DFT results

| formula | symmetry | method | remark | barrier to splitting adsorbed NH3 in r2SCAN [eV] | transition-state energy for splitting NH3 in r2SCAN [eV] |
|---|---|---|---|---|---|
| ZrCo₂B₂(001) surface | I4/mmm | DFT-r2SCAN | on the B side of (001), N next to B, H to B and Co | 1.01 | -0.3 |